Simulation summary

With r2SCAN, we obtain for Y2RhAu (P4/mmm) a product of resistivity and electron mean free path along the least favourable axis of 11.0 ×10⁻¹⁶ Ω m². Calculations on monoclinic Au-Ga compound AuGa5 (C2/m, monoclinic) with r2SCAN yield a product of resistivity and electron mean free path along the least favourable axis of 19.7 ×10⁻¹⁶ Ω m². Calculations on Ti6GaGe (P-6m2) with r2SCAN yield a product of resistivity and electron mean free path along the least favourable axis of 29.1 ×10⁻¹⁶ Ω m². Calculations on tetragonal Ca-Ag-In compound Ca3Ag4In (P4/mmm, tetragonal) with r2SCAN yield a product of resistivity and electron mean free path along the least favourable axis of 17.2 ×10⁻¹⁶ Ω m².